DFT results

Crystal	Symmetry	Theory	Remark	Result
Sc2In3YP6	P3m1, trigonal	r2SCAN	-	cell volume 246.7 Å³; number of atoms in the cell 12
Ta8W	I4/mmm, tetragonal	PET-OMAD-S (machine-learned potential)	-	unit cell volume (Z = 2) 313.6 Å³; volume per atom 17.42 Å³
LiNiP	P4/nmm, tetragonal	vdW-DF3-opt1	-	volume of the conventional unit cell 78.40 Å³; number of atoms in the cell 6; volume per atom 13.07 Å³
ZrTa3C3Si	R3m	PBEsol	-	cell volume (hexagonal axes, Z = 3) 307.3 Å³; volume per atom 12.80 Å³
Na2BiSbO6	R3, rhombohedral	MACE-MPA-0 (machine-learned potential)	-	cell volume (hexagonal axes) 424.7 Å³; number of formula units Z 3
Ba4Ag2AsP	P2/m	HISS	-	cell volume V 324.2 Å³; number of formula units Z 1
NaInS2	R-3m, rhombohedral	r²SCAN+rVV10	-	volume of the unit cell (hexagonal axes, Z = 3) 247.0 Å³
Mn2Sn2Ge	Cmce	PBE	-	unit cell volume 717.2 Å³; number of atoms in the cell 40; volume per atom 17.93 Å³
CaLaCuSSe2	Cmcm, orthorhombic	r2SCAN	-	cell volume V 576.5 Å³; number of formula units Z 4
NbNi2	Immm	SOGGA	-	unit cell volume (Z = 2) 75.00 Å³; volume per atom 12.50 Å³
SrCuSi	P6_3/mmc, hexagonal	HSE06	-	unit-cell volume (6 atoms) 137.8 Å³; volume per atom 22.97 Å³
Nb6CN2	P-31m, trigonal	PBEsol	-	unit-cell volume 120.4 Å³; number of atoms in the cell 9; volume per atom 13.38 Å³
Mn5Ni	Pmmm, orthorhombic	r2SCAN	-	volume of the unit cell 62.99 Å³; number of formula units Z 1
TaNbV10	C2/m, monoclinic	HSE06	-	unit cell volume (24 atoms) 333.4 Å³
KAu2P2	I4/mmm	r²SCAN+SOC	-	conventional cell volume (10 atoms) 196.8 Å³
V5Ru6Si	P2/m, monoclinic	r2SCAN	-	volume of the conventional unit cell 158.6 Å³; number of formula units Z 1; volume per atom 13.22 Å³
Ba4GeBr4	C2/m, monoclinic	HSE06	-	unit cell volume 800.5 Å³; number of formula units Z 2
AuSnSb	C2, monoclinic	TM	doubtful: it relaxed to a cell whose proportions differ from the given one's by over 8%	unit cell volume (12 atoms) 306.9 Å³
Ag3Cu2	P4/mmm, tetragonal	PBEsol	-	cell volume 145.5 Å³; number of formula units Z 2
Ba3Pb2Si3O11	P-6, hexagonal	r2SCAN	-	conventional cell volume 996.4 Å³; number of atoms in the cell 57
Ni3Zn4	P6_3/m, hexagonal	r2SCAN	-	conventional cell volume (14 atoms) 167.2 Å³
CSi3	P2/m, monoclinic	GFN1-xTB (tight binding)	-	volume of the unit cell (Z = 2) 131.2 Å³
Mg3Pd2Hg	P4/mmm, tetragonal	r2SCAN	-	volume of the unit cell 103.5 Å³; number of atoms in the cell 6; volume per atom 17.25 Å³
Ti2CoAu	P4/mmm, tetragonal	r2SCAN	-	cell volume V 60.61 Å³; number of formula units Z 1